Simulation summary

With r2SCAN meta-GGA, we obtain for SrHgTi2O6 in C2/c a unit-cell volume of 613.2 Å³ and a number of atoms in the cell of 40. With PET-MAD-S 1.6 (machine-learned potential), we obtain for Pb5C4Ge in R3m a conventional cell volume (hexagonal axes) of 637.1 Å³, a number of formula units Z of 3 and a volume per atom of 21.24 Å³.